According to HSEsol, a (001) film of NaSbS2 (about 11 Å thick, with Li for the outermost Na) has a CBM depth below vacuum of 4.43 eV.